Compound; Space group; Case; Theory; Remark; Result
Al12Pt6Sr; #166; -; DFT-r2SCAN; -; density of states at the Fermi level with spin-orbit coupling 0.12 per eV per atom
LaAsS; Pnma; dilute Mn solute; DFT-r2SCAN; it replaces La; "E_sol at the solubility limit 1.66 eV; ΔV -4.6 Å³ per solute atom; impurity magnetic moment 4.2 μB"